formula  space group  functional  result
indium antimonate  No. 65  r2SCAN meta-GGA  one-dimensional rms displacement of In atoms at 0 K 0.032 angstrom; one-dimensional rms displacement of Sb atoms at 0 K 0.029 angstrom; one-dimensional rms displacement of O atoms at 0 K 0.055 angstrom
SrMg2F6  No. 162  r2SCAN meta-GGA  one-dimensional rms displacement of Sr atoms at 0 K 0.042 angstrom; one-dimensional rms displacement of Mg atoms at 0 K 0.051 angstrom; one-dimensional rms displacement of F atoms at 0 K 0.065 angstrom
GdO2  No. 12  r2SCAN meta-GGA  one-dimensional rms displacement of Gd atoms at 0 K 0.030 angstrom; one-dimensional rms displacement of O atoms at 0 K 0.056 angstrom
ordered Mg0.25Zn0.75S  No. 215  r2SCAN meta-GGA  one-dimensional rms displacement of Mg atoms at 0 K 0.058 angstrom; one-dimensional rms displacement of Zn atoms at 0 K 0.048 angstrom; one-dimensional rms displacement of S atoms at 0 K 0.050 angstrom
Mg2Co3CrS8  No. 166  r2SCAN meta-GGA  one-dimensional rms displacement of Mg atoms at 0 K 0.055 angstrom; one-dimensional rms displacement of Co atoms at 0 K 0.038 angstrom; one-dimensional rms displacement of Cr atoms at 0 K 0.041 angstrom; one-dimensional rms displacement of S atoms at 0 K 0.047 angstrom
ZnCoSi2O6  No. 15  r²SCAN+U  one-dimensional rms displacement of Zn atoms at 0 K 0.043 angstrom; one-dimensional rms displacement of Co atoms at 0 K 0.042 angstrom; one-dimensional rms displacement of Si atoms at 0 K 0.040 angstrom; one-dimensional rms displacement of O atoms at 0 K 0.056 angstrom
sodium diselenide  No. 194  r²SCAN+rVV10  one-dimensional rms displacement of Na atoms at 0 K 0.073 angstrom; one-dimensional rms displacement of Se atoms at 0 K 0.051 angstrom
AgCu2NbSe4  No. 111  r²SCAN+rVV10  one-dimensional rms displacement of Ag atoms at 0 K 0.049 angstrom; one-dimensional rms displacement of Cu atoms at 0 K 0.050 angstrom; one-dimensional rms displacement of Nb atoms at 0 K 0.035 angstrom; one-dimensional rms displacement of Se atoms at 0 K 0.043 angstrom